DFT results

## La₂ZnCrO₆ [P1̄, triclinic]
r²SCAN+U results
remark: has imaginary modes
largest imaginary phonon frequency: -57 cm⁻¹
maximum phonon wavenumber: 709 cm⁻¹

## C₁₂H₁₁CdCl₂N₅O₃ [P1̄, triclinic]
r²SCAN+rVV10 results
principal component of the electric field gradient at the cadmium site: 7.60 ×10²¹ V/m²
quadrupole asymmetry parameter for cadmium: 0.30

## rutile SnO2 [P42/mnm]
r2SCAN meta-GGA results
mean atoms-in-molecules (AIM) basin volume for Sn: 9.9 Å^3
mean atoms-in-molecules (AIM) basin volume for O: 13.2 Å^3

## Nb₆MoPt [Pm3̄, cubic]
r2SCAN meta-GGA results
avg. Bader charge (Nb): 0.53 e
avg. Bader charge (Mo): -1.04 e
avg. Bader charge (Pt): -2.14 e